{"compound": "Mg2HgZnS4", "space_group": "I-42m", "system": "point defect Al_Mg", "method": "HSE06", "remark": "further charges may be stable", "donor level (+1/0) above Ev [eV]": 2.75, "donor level (+1/0) below Ec [eV]": 0.04}
{"compound": "defect chalcopyrite CdAl2Te4", "system": "point defect H_i", "method": "r2SCAN+rVV10 with HSE06 band edges", "transition level (+1/−1) above Ev [eV]": 1.20, "transition level (+1/−1) below Ec [eV]": 1.37}
{"compound": "SrCuScSe2S", "space_group": "Cmcm", "system": "point defect V_Se", "method": "HSE06", "remark": "further charges may be stable", "double donor level (+2/+1) above Ev [eV]": 0.95, "double donor level (+2/+1) below Ec [eV]": 0.67, "donor level (+1/0) above Ev [eV]": 1.09, "donor level (+1/0) below Ec [eV]": 0.52}
{"compound": "Bi2Si3O9", "space_group": "P63/m", "system": "point defect As_Si", "method": "HSE06", "transition level (+1/−1) above Ev [eV]": 3.19, "transition level (+1/−1) below Ec [eV]": 1.89}
{"compound": "calcium selenogallate", "space_group": "Fddd", "system": "point defect F_Se, site 32h at 0.0 0.09 0.25", "method": "HSE06", "transition level (+1/−1) above Ev [eV]": 1.98, "transition level (+1/−1) below Ec [eV]": 1.05}
{"compound": "ordered Hf0.5Zr0.5O2", "space_group": "Pc", "system": "V_O-Mg_Hf complex, an ordered alloy", "method": "r2SCAN", "acceptor level (0/−1) above Ev [eV]": 3.61, "double acceptor level (−1/−2) above Ev [eV]": 3.72, "transition level (−2/−4) above Ev [eV]": 4.67}
{"compound": "wurtzite boron phosphide", "system": "point defect C_P", "method": "HSE06", "acceptor level (0/−1) above Ev [eV]": 0.08, "acceptor level (0/−1) below Ec [eV]": 1.63}
{"compound": "Mg4ZnO5", "space_group": "C2/m", "system": "Al on Zn's site", "method": "HSE06", "donor level (+1/0) above Ev [eV]": 5.36, "donor level (+1/0) below Ec [eV]": 0.04}
{"compound": "wurtzite BeSe", "space_group": "P63mc", "system": "interstitial H", "method": "r2SCAN with HSE06 band edges", "transition level (+1/−1) above Ev [eV]": 1.46, "transition level (+1/−1) below Ec [eV]": 2.66}
{"compound": "amorphous HfAl2O5", "system": "interstitial O, mean over sites", "method": "HSE06", "remark": "this method failed its lab check; a learned potential made the glass; the carrier often lies away from the defect", "donor level (+1/0) above Ev [eV]": 1.00, "donor level (+1/0) below Ec [eV]": 4.73}
{"compound": "BaSnS3", "space_group": "Pnma", "system": "interstitial S", "method": "HSE06", "double donor level (+2/+1) above Ev [eV]": 0.50, "double donor level (+2/+1) below Ec [eV]": 1.18, "donor level (+1/0) above Ev [eV]": 0.70, "donor level (+1/0) below Ec [eV]": 0.98}
{"compound": "Zn2Sn2AsP3", "space_group": "C2", "system": "Li on Zn's site", "method": "HSE06", "acceptor level (0/−1) above Ev [eV]": 0.02, "acceptor level (0/−1) below Ec [eV]": 1.37}
{"compound": "BaZnAsF", "space_group": "P4/nmm", "system": "C on As's site", "method": "DD-RSH-CAM", "remark": "further charges may be stable", "acceptor level (0/−1) above Ev [eV]": 0.79, "acceptor level (0/−1) below Ec [eV]": 0.66}
{"compound": "BaSc2Te4", "space_group": "Pnma", "system": "point defect V_Te, site 4c at 0.38 0.25 0.53", "method": "r2SCAN+rVV10 with HSE06 band edges", "remark": "further charges may be stable", "double donor level (+2/+1) above Ev [eV]": 0.95, "double donor level (+2/+1) below Ec [eV]": 0.08, "donor level (+1/0) above Ev [eV]": 1.02, "donor level (+1/0) below Ec [eV]": 0.02}
{"compound": "Ga3AlN4", "space_group": "P-43m", "system": "Mg on Al's site", "method": "HSE06", "remark": "further charges may be stable", "acceptor level (0/−1) above Ev [eV]": 0.44, "acceptor level (0/−1) below Ec [eV]": 3.19}
{"compound": "Ga5P3Se3", "space_group": "Pmm2", "system": "Se on P's site, site 2g at 0 0.17 0.25", "method": "HSE06", "donor level (+1/0) above Ev [eV]": 1.57, "donor level (+1/0) below Ec [eV]": 0.03}
{"compound": "MgHg2CdTe4", "space_group": "I-42m", "system": "point defect V_Te", "method": "DD-RSH-CAM", "transition level (+2/0) above Ev [eV]": 0.91, "transition level (+2/0) below Ec [eV]": 0.51, "transition level (0/−2) above Ev [eV]": 1.25, "transition level (0/−2) below Ec [eV]": 0.18}
{"compound": "InGa3O6", "space_group": "P-1", "system": "N on O's site, site 2i at 0.46 0.35 0.93", "method": "HSE06", "donor level (+1/0) above Ev [eV]": 0.99, "donor level (+1/0) below Ec [eV]": 2.77, "acceptor level (0/−1) above Ev [eV]": 1.76, "acceptor level (0/−1) below Ec [eV]": 2.00}
{"compound": "ferroelectric orthorhombic hafnium dioxide", "system": "point defect Sc_Hf", "method": "r2SCAN", "remark": "the host may rearrange around Sc_Hf(+1)", "donor level (+1/0) above Ev [eV]": -0.10}
{"compound": "Mg2VN3", "space_group": "Cmc21", "system": "interstitial V", "method": "HSE06", "remark": "further charges may be stable", "transition level (+4/+3) above Ev [eV]": 0.65, "transition level (+4/+3) below Ec [eV]": 2.41, "triple donor level (+3/+2) above Ev [eV]": 1.30, "triple donor level (+3/+2) below Ec [eV]": 1.76, "double donor level (+2/+1) above Ev [eV]": 1.79, "double donor level (+2/+1) below Ec [eV]": 1.26}
{"compound": "CaB5O8(OH)·H2O", "space_group": "P21/c", "system": "point defect Cl_O, site 4e at 0.47 0.59 0.74", "method": "r2SCAN+rVV10 with HSE06 band edges", "transition level (+1/−1) above Ev [eV]": 4.55, "transition level (+1/−1) below Ec [eV]": 2.78}
{"compound": "Cu8SiSe6", "space_group": "Pmn21", "system": "Mg on Cu's site, site 2a at 0 0.09 0", "method": "HSE06", "remark": "By its imaginary polar vibration the perfect crystal would distort at 0 K, and these numbers are for the undistorted form", "donor level (+1/0) above Ev [eV]": 1.29, "donor level (+1/0) below Ec [eV]": 0.00}
{"compound": "zinc-blende GaSb", "space_group": "F-43m", "system": "vacancy of Sb next to interstitial H", "method": "r2SCAN", "remark": "v_Sb–H_i can rearrange into a lower defect", "transition level (+2/0) above Ev [eV]": 0.01}
{"compound": "MgSnP2", "space_group": "I-42d", "system": "Sn vacancy", "method": "HSE06", "remark": "further charges may be stable", "double donor level (+2/+1) above Ev [eV]": 0.58, "double donor level (+2/+1) below Ec [eV]": 1.52, "donor level (+1/0) above Ev [eV]": 0.62, "donor level (+1/0) below Ec [eV]": 1.47}
{"compound": "Cd2SnSiP4", "space_group": "I-4", "system": "Li on Cd's site, site 2c at 0 0.5 0.25", "method": "DD-RSH-CAM", "acceptor level (0/−1) above Ev [eV]": 0.03, "acceptor level (0/−1) below Ec [eV]": 1.94}
{"compound": "Li2SrGeS4", "space_group": "I-42m", "system": "point defect Li_Ge", "method": "r2SCAN with HSE06 band edges", "triple donor level (+3/+2) above Ev [eV]": 0.40, "triple donor level (+3/+2) below Ec [eV]": 2.84, "double donor level (+2/+1) above Ev [eV]": 0.55, "double donor level (+2/+1) below Ec [eV]": 2.70, "transition level (+1/−1) above Ev [eV]": 1.13, "transition level (+1/−1) below Ec [eV]": 2.12}
{"compound": "2H-molybdenum(IV) sulfide", "space_group": "P63/mmc", "system": "V_S-F_S complex", "method": "HSE06", "remark": "at or just beyond a band edge in HSE06", "double acceptor level (−1/−2) above Ev [eV]": 1.44, "double acceptor level (−1/−2) below Ec [eV]": 0.00}
{"compound": "ordered BaSe0.5S0.5", "space_group": "R-3m", "system": "point defect H_i", "method": "HSE06", "transition level (+1/−1) above Ev [eV]": 1.92, "transition level (+1/−1) below Ec [eV]": 0.98}
{"compound": "wurtzite aluminum nitride", "space_group": "P63mc", "system": "Ti_Al-Be_Al complex", "method": "HSE06", "donor level (+1/0) above Ev [eV]": 0.42, "donor level (+1/0) below Ec [eV]": 5.18, "acceptor level (0/−1) above Ev [eV]": 4.07, "acceptor level (0/−1) below Ec [eV]": 1.53, "double acceptor level (−1/−2) above Ev [eV]": 5.56, "double acceptor level (−1/−2) below Ec [eV]": 0.04}
{"compound": "CsNaTiO3", "space_group": "Cmcm", "system": "point defect Ti_Na", "method": "r2SCAN with HSE06 band edges", "triple donor level (+3/+2) above Ev [eV]": 3.11, "triple donor level (+3/+2) below Ec [eV]": 2.05, "double donor level (+2/+1) above Ev [eV]": 3.86, "donor level (+1/0) above Ev [eV]": 4.34, "donor level (+1/0) below Ec [eV]": 0.82}
{"compound": "ZnGa4As4S", "space_group": "R3m", "system": "point defect O_As, site 3a at 0 0 0.95", "method": "HSE06", "donor level (+1/0) above Ev [eV]": 1.32, "donor level (+1/0) below Ec [eV]": 0.11, "acceptor level (0/−1) above Ev [eV]": 1.35, "acceptor level (0/−1) below Ec [eV]": 0.07}
{"compound": "Ag2HfF6", "space_group": "P-62m", "system": "point defect O_F, site 3f at 0.23 0 0", "method": "HSE06", "remark": "further charges may be stable", "acceptor level (0/−1) above Ev [eV]": 1.77, "acceptor level (0/−1) below Ec [eV]": 2.79}